First-principles data

VMnIrZn in F-43m, #216 by r2SCAN → V-3d N(E_F) per eV per V atom 0.92, Mn-3d N(E_F) per eV per Mn atom 0.76, Ir-5d N(E_F) per eV per Ir atom 0.52, Zn-3d N(E_F) per eV per Zn atom 0.017
Y3Ni4Ge2Si2 in Immm by r2SCAN → Y-4d N(E_F) per eV per Y atom 0.46, Ni-3d N(E_F) per eV per Ni atom 0.47, Ge-4s N(E_F) per eV per Ge atom 0.013, Ge-4p N(E_F) per eV per Ge atom 0.33, Si-3p N(E_F) per eV per Si atom 0.31
Ta₄GeB₂As in P-6m2, #187 by r2SCAN → Ta-5d N(E_F) per eV per Ta atom 0.62, Ge-4s N(E_F) per eV per Ge atom 0.029, Ge-4p N(E_F) per eV per Ge atom 0.48, B-2p N(E_F) per eV per B atom 0.11, As-4s N(E_F) per eV per As atom 0.017, As-4p N(E_F) per eV per As atom 0.12
Hf₂NiPdCu₂In₂ in P-4m2, #115 by r2SCAN → Hf-5d N(E_F) per eV per Hf atom 0.70, Ni-3d N(E_F) per eV per Ni atom 0.41, Pd-4d N(E_F) per eV per Pd atom 0.15, Cu-3d N(E_F) per eV per Cu atom 0.12, In-5s N(E_F) per eV per In atom 0.013, In-5p N(E_F) per eV per In atom 0.22
Au₈Zn₂Sn in C2/m, #12 by r2SCAN → Au-5d N(E_F) per eV per Au atom 0.082, Zn-3d N(E_F) per eV per Zn atom 0.005, Sn-5s N(E_F) per eV per Sn atom 0.073, Sn-5p N(E_F) per eV per Sn atom 0.65
La₁₀Bi₃Sb₃ in P-62m, #189 by r2SCAN+rVV10 → La-5d N(E_F) per eV per La atom 0.86, La-4f N(E_F) per eV per La atom 0.075, Bi-6s N(E_F) per eV per Bi atom 0.006, Bi-6p N(E_F) per eV per Bi atom 0.076, Sb-5s N(E_F) per eV per Sb atom 0.005, Sb-5p N(E_F) per eV per Sb atom 0.065
CuMn₃O₈ in R-3m, #166 by r2SCAN+U → Cu-3d N(E_F) per eV per Cu atom 0.067, Mn-3d N(E_F) per eV per Mn atom 0.005, O-2p N(E_F) per eV per O atom 0.036
Hf4C2O in C2/m by r2SCAN → Hf-5d N(E_F) per eV per Hf atom 0.47, C-2p N(E_F) per eV per C atom 0.083, O-2p N(E_F) per eV per O atom 0.065
LiAcIr2Ga2 in P-3m1 by r2SCAN → Ac-6d N(E_F) per eV per Ac atom 0.31, Ac-5f N(E_F) per eV per Ac atom 0.098, Ir-5d N(E_F) per eV per Ir atom 0.31, Ga-4s N(E_F) per eV per Ga atom 0.039, Ga-4p N(E_F) per eV per Ga atom 0.32
La3InGe in Fmmm by r2SCAN → La-5d N(E_F) per eV per La atom 0.74, La-4f N(E_F) per eV per La atom 0.098, In-5s N(E_F) per eV per In atom 0.030, In-5p N(E_F) per eV per In atom 0.35, Ge-4s N(E_F) per eV per Ge atom 0.015, Ge-4p N(E_F) per eV per Ge atom 0.22
TiTa₂B₂ in P4/mbm, #127 by r2SCAN → Ti-3d N(E_F) per eV per Ti atom 1.08, Ta-5d N(E_F) per eV per Ta atom 0.66, B-2p N(E_F) per eV per B atom 0.12
LaAs₂P₃ in P2₁/m, #11 by r2SCAN → La-5d N(E_F) per eV per La atom 0.040, La-4f N(E_F) per eV per La atom 0.017, As-4s N(E_F) per eV per As atom 0.001, As-4p N(E_F) per eV per As atom 0.072, P-3p N(E_F) per eV per P atom 0.019
Rh₂InSn in I4/mmm, #139 by r2SCAN → Rh-4d N(E_F) per eV per Rh atom 0.53, In-5s N(E_F) per eV per In atom 0.080, In-5p N(E_F) per eV per In atom 0.18, Sn-5s N(E_F) per eV per Sn atom 0.11, Sn-5p N(E_F) per eV per Sn atom 0.21
CaYCuZn in F-43m by r2SCAN → Ca-3d N(E_F) per eV per Ca atom 0.43, Y-4d N(E_F) per eV per Y atom 1.15, Cu-3d N(E_F) per eV per Cu atom 0.10, Zn-3d N(E_F) per eV per Zn atom 0.009
Pu2HCl3 in C2/m by r2SCAN+U → Pu-6d N(E_F) per eV per Pu atom 0.26, Pu-5f N(E_F) per eV per Pu atom 1.81, H-1s N(E_F) per eV per H atom 0.007, Cl-3p N(E_F) per eV per Cl atom 0.031
SrCoIn4 in Cmcm by r2SCAN → Sr-4d N(E_F) per eV per Sr atom 0.35, Co-3d N(E_F) per eV per Co atom 0.86, In-5s N(E_F) per eV per In atom 0.056, In-5p N(E_F) per eV per In atom 0.29
Hf4CuSnC2 in P-6m2 by r2SCAN → Hf-5d N(E_F) per eV per Hf atom 0.97, Cu-3d N(E_F) per eV per Cu atom 0.17, Sn-5s N(E_F) per eV per Sn atom 0.015, Sn-5p N(E_F) per eV per Sn atom 0.15, C-2p N(E_F) per eV per C atom 0.16
SrCdSi in P6₃/mmc, #194 by r2SCAN → Sr-4d N(E_F) per eV per Sr atom 0.13, Cd-4d N(E_F) per eV per Cd atom 0.001, Si-3p N(E_F) per eV per Si atom 0.029
Hf3Co6Si2 in Im-3m by r2SCAN → Hf-5d N(E_F) per eV per Hf atom 0.56, Co-3d N(E_F) per eV per Co atom 0.85, Si-3p N(E_F) per eV per Si atom 0.17
Cu₃Al in I4/mmm, #139 by r2SCAN → Cu-3d N(E_F) per eV per Cu atom 0.090, Al-3p N(E_F) per eV per Al atom 0.44
SrPd₃Cu₂ in P6/mmm, #191 by r2SCAN → Sr-4d N(E_F) per eV per Sr atom 0.13, Pd-4d N(E_F) per eV per Pd atom 0.36, Cu-3d N(E_F) per eV per Cu atom 0.11
SrZn₂Si₂ in I4/mmm, #139 by r2SCAN → Sr-4d N(E_F) per eV per Sr atom 0.14, Zn-3d N(E_F) per eV per Zn atom 0.008, Si-3p N(E_F) per eV per Si atom 0.18
Zr₅CSb₃ in P6₃/mcm, #193 by r2SCAN → Zr-4d N(E_F) per eV per Zr atom 1.01, C-2p N(E_F) per eV per C atom 0.23, Sb-5s N(E_F) per eV per Sb atom 0.030, Sb-5p N(E_F) per eV per Sb atom 0.14
WMn2Ni9 in P4/mmm by r2SCAN → W-5d N(E_F) per eV per W atom 0.68, Mn-3d N(E_F) per eV per Mn atom 0.11, Ni-3d N(E_F) per eV per Ni atom 0.55
Y₂NiPd in P2₁/m, #11 by r2SCAN → Y-4d N(E_F) per eV per Y atom 0.84, Ni-3d N(E_F) per eV per Ni atom 0.34, Pd-4d N(E_F) per eV per Pd atom 0.11
TiNi₆Zn in P4/mmm, #123 by r2SCAN → Ti-3d N(E_F) per eV per Ti atom 0.21, Ni-3d N(E_F) per eV per Ni atom 0.80, Zn-3d N(E_F) per eV per Zn atom 0.011
Mn₂IrO₆ in Pnnm, #58 by r2SCAN+U → Mn-3d N(E_F) per eV per Mn atom 0.044, Ir-5d N(E_F) per eV per Ir atom 0.13, O-2p N(E_F) per eV per O atom 0.022
Ce₃RhPt₂InPb₂ in Amm2, #38 by r2SCAN → Ce-5d N(E_F) per eV per Ce atom 0.47, Ce-4f N(E_F) per eV per Ce atom 2.10, Rh-4d N(E_F) per eV per Rh atom 0.27, Pt-5d N(E_F) per eV per Pt atom 0.093, In-5s N(E_F) per eV per In atom 0.019, In-5p N(E_F) per eV per In atom 0.37
Y₅Sn₁₁ in Immm, #71 by r2SCAN → Y-4d N(E_F) per eV per Y atom 0.51, Sn-5s N(E_F) per eV per Sn atom 0.051, Sn-5p N(E_F) per eV per Sn atom 0.29
LaYAu2Si2 in P-3m1 by r2SCAN → La-5d N(E_F) per eV per La atom 0.82, La-4f N(E_F) per eV per La atom 0.043, Y-4d N(E_F) per eV per Y atom 0.54, Au-5d N(E_F) per eV per Au atom 0.049, Si-3p N(E_F) per eV per Si atom 0.17
Sr5Ir2Zn5 in C2/m by r2SCAN → Sr-4d N(E_F) per eV per Sr atom 0.54, Ir-5d N(E_F) per eV per Ir atom 0.39, Zn-3d N(E_F) per eV per Zn atom 0.007
ZrTiBi in I4/mmm, #139 by r2SCAN → Zr-4d N(E_F) per eV per Zr atom 0.73, Ti-3d N(E_F) per eV per Ti atom 0.52, Bi-6s N(E_F) per eV per Bi atom 0.005, Bi-6p N(E_F) per eV per Bi atom 0.072